DFT results

derived from G0W0@HSE06 run on AcCoH6 in No. 166, start: HSE06 finished: HSE06 gap minus G0W0 quasiparticle gap = 0.01 eV